{"formula": "Zr3WRu2Si3", "sg": "Amm2", "case": "+1.5% biaxial strain in the (001) plane", "xc": "DFT-PBE", "lattice constant a [Å]": 3.588, "lattice constant b [Å]": 12.06, "lattice constant c [Å]": 6.893, "density [g/cm³]": 8.280, "mean distance to the nearest neighbour [Å]": 2.606, "shortest distance from Ru to its first shell of neighbours [Å]": 2.467}
{"formula": "NaSn", "sg": "P4/mmm", "xc": "DFT-PBEsol", "elastic constant C33 [GPa]": 58.77, "elastic constant C44 [GPa]": 17.09, "Poisson's ratio (Hill average)": 0.246, "longitudinal speed of sound in a polycrystal [km/s]": 3.576, "transverse speed of sound in a polycrystal [km/s]": 2.075, "elastic Debye temperature [K]": 233.7}